First-principles data

BaCaBiF (P4/nmm) / GGA-PBEsol / elastic stiffness coefficient c33 43.51 GPa / elastic stiffness coefficient c44 17.62 GPa / Hill-averaged Poisson ratio 0.289 / polycrystalline P-wave velocity 3.114 km/s / polycrystalline shear wave velocity 1.696 km/s / θD from the mean sound velocity 182.4 K
tetragonal YSc5In4 (P4/mmm) / r²SCAN / E_f -0.42 eV/atom
monoclinic SrRuO4F (C2/m) / PBEsol+DMFT / maximum long-time d-shell magnetic moment in the paramagnetic phase 0.496 μ_B / largest instantaneous d-shell magnetic moment 1.713 μ_B / ratio of the quasiparticle effective mass to the band mass 1.327
tetragonal Mg2FeRh3 (P4/mmm) / r²SCAN / d ln M/d ln V 0.36 / incompressibility K 148 GPa
hexagonal BaAuZn (P6_3/mmc) / r²SCAN / absorption cross section per particle volume (C_abs/V) for a small sphere immersed in water, 400 to 700 nm 31 μm²/μm³ / absorption cross section per particle volume (C_abs/V) for a small sphere immersed in water, 700 to 1350 nm 7.5 μm²/μm³
Sr3Mg5Zn6 (Immm) / r²SCAN / mean atoms-in-molecules (AIM) basin volume for Sr 22.2 Å³ / mean atoms-in-molecules (AIM) basin volume for Mg 16.1 Å³ / mean atoms-in-molecules (AIM) basin volume for Zn 30.8 Å³
tetragonal Li5MgIn2 (P4_2/mcm) / r²SCAN / magnetic moment 0.00 μB/atom
Ba2NiAuN (P4/mmm) / r²SCAN / spectral reflectance R(λ) at 450 nm 27 % / spectral reflectance R(λ) at 550 nm 42 % / spectral reflectance R(λ) at 633 nm 43 % / spectral reflectance R(λ) at 650 nm 44 %
turquoise (CuAl6(PO4)4(OH)8·4H2O) / r²SCAN / B/G ratio 1.41 / P-wave velocity VP 7.55 km/s / transverse wave speed cT 4.56 km/s / average sound velocity 5.04 km/s / Debye temperature 740 K / minimum lattice thermal conductivity 2.3 W/(m K)
tetragonal Nb2CrRh (P4/mmm) / r²SCAN / E_f -0.15 eV/atom
WV2 (Fd-3m) / PET-OMAD-S (machine-learned potential) / polycrystalline P-wave velocity 5.443 km/s / polycrystalline shear wave velocity 2.690 km/s / θD from the mean sound velocity 375.3 K
cubic SrCu3Mn4O12 (Im-3), at 300 K / r2SCAN+U / median MFP of heat-carrying phonons 84 nm / median phonon group velocity (heat-carrying modes) 4.2 km/s / median relaxation time τ of the heat carriers 18 ps
tetragonal Zr2PdGa8 (P4/mmm) / r²SCAN / absorptive part of the interband relative permittivity at 3 eV 21 / absorptive part of the interband relative permittivity at 5 eV 11
monoclinic Ba2Ir2Zn3Ga (Cm) / r²SCAN / absorption cross section per particle volume (C_abs/V) for a small sphere immersed in water, 400 to 700 nm 19 μm²/μm³ / absorption cross section per particle volume (C_abs/V) for a small sphere immersed in water, 700 to 1350 nm 6.5 μm²/μm³
orthorhombic Tc2Co3Al (Cmmm) / r²SCAN / maximum local moment m_max 1.81 μ_B / Js 1.13 T / magnitude of the spin polarisation P at the Fermi energy 19 % / ferromagnetic stabilization energy relative to the lowest competing magnetic order 31 meV per magnetic atom
NaZnGe (P21/c) / r²SCAN / E_f -0.14 eV/atom